Computed values

Crystal & Space group & Functional & Result \\
\hline
Ti6AlSnC2 & Fm-3m & r²SCAN-L & unit cell volume (40 atoms) 592.5 Å³ \\
trigonal C1 Si11 & P3m1, no. 156 & SevenNet-l3i5 (machine-learned potential) & unit cell volume (12 atoms) 225.8 Å³ \\
orthorhombic Ir2 Ni1 W1 & Cmcm, no. 63 & r2SCAN & unit cell volume 218.6 Å³; number of atoms in the cell 16 \\
wurtzite InSb & P6$_3$mc, no. 186 & PET-MAD-S 1.6 (machine-learned potential) & cell volume (4 atoms) 139.8 Å³ \\
orthorhombic Cu2 S2 Se2 Ti1 Zn1 & Fmm2, no. 42 & PBEsol & unit cell volume 633.0 Å³; number of formula units Z 4 \\
MgZnFe4O8 & R3m & r²SCAN+U & volume of the unit cell (hexagonal axes) 446.5 Å³; number of formula units Z 3 \\
Ba3P14 & C2 & r²SCAN+rVV10 & cell volume 879.9 Å³; number of formula units Z 2; volume per atom 25.88 Å³ \\
In4GaAlSb6 & Pm & PET-OMat-S (machine-learned potential) & conventional cell volume (Z = 1) 411.7 Å³; volume per atom 34.31 Å³ \\
orthorhombic Au2 Ba1 S4 Sn1 & I222, no. 23 & HSE06 & unit cell volume (Z = 2) 435.7 Å³; volume per atom 27.23 Å³ \\
monoclinic Ag1 Li3 Pu2 Se6 & C2/m, no. 12 & r2SCAN & unit cell volume 548.4 Å³; number of formula units Z 2 \\
CsSbSe2 & P21/c & r²SCAN+rVV10 & unit cell volume (Z = 4) 562.7 Å³ \\
TiSi & Fm-3m & r2SCAN & volume of the unit cell 132.0 Å³; number of formula units Z 4 \\
Lu2Ta3N4 & P63/mmc & r2SCAN & cell volume V 223.2 Å³; number of formula units Z 2; volume per atom 12.40 Å³ \\
orthorhombic Co1 Ti4 & Ibam, no. 72 & PBEsol & cell volume 306.4 Å³; number of atoms in the cell 20 \\
tetragonal Ca1 Cu1 Si3 & I4mm, no. 107 & r²SCAN+SOC & unit cell volume (Z = 2) 168.1 Å³ \\
Ti3P-type Ta$_3$Ge & - & r2SCAN & unit cell volume (32 atoms) 552.0 Å³ \\